Sr3Pd4Bi2 in C2/m by r2SCAN+rVV10 => unscreened plasma energy of free electrons 2.94 eV, least unscreened plasma energy over polarisations 0.41 eV, lowest plasmon 10.53 eV, plasmonic quality −ε1/ε2 at 633 nm 0.09, sunlight absorbed by an opaque piece 49 %, daylight through a 10 nm film 35 %
YIrAl4Ge2 in R-3m by r2SCAN (remark: metallic, and in good metals electrons carry most of the heat) => bulk over shear modulus 1.80, longitudinal sound speed 5.48 km/s, transverse sound speed 3.09 km/s, mean sound speed 3.44 km/s, Debye temperature 382 K, minimum lattice thermal conductivity 0.90 W/(m K)
HfNbCoSi2 in C2/m by MVS => theoretical band gap 0.00 eV
IrSe2F in R3m by HSE06 => theoretical band gap 2.25 eV
AcMgPuO6 in P312 by r2SCAN+U => field gradient Vzz (Mg) 0.24 ×10²¹ V/m², field gradient's asymmetry (Mg) 0.00, quadrupole coupling size (Mg) 1.14 MHz, highest NQR line (Mg) 0.343 MHz, field gradient Vzz (Ac) -20.9 ×10²¹ V/m², field gradient's asymmetry (Ac) 0.00
Y6RhAu5 in Immm by r2SCAN => interband ε2 (3 eV) 6.7, interband ε2 (5 eV) 8.1
TaVMoRu in P4mm, (100)-plane biaxial strain: +0.5% by r2SCAN+SOC => volume 15.2 Å³/atom
Ti3Rh in Fm-3m by PBEsol (remark: not the ground state) => lowest optical phonon at the zone centre (negative if imaginary) 189.7 cm⁻¹